Simulation summary

formula  space group  functional  result
AlAu2Zr  No. 71  HSE06  cell volume V (8 atoms) 144.1 Å³; volume per atom 18.02 Å³
Cu2ZnTiS4  P-42m  HSEsol  cell volume V (8 atoms) 148.5 Å³; volume per atom 18.56 Å³
MgCdTeSe  R3m  HSE06+D3  cell volume V (hexagonal axes) 352.0 Å³; number of formula units Z 3; volume per atom 29.33 Å³
SnZn2Pt2RhY3  No. 38  r2SCAN  cell volume V (18 atoms) 361.1 Å³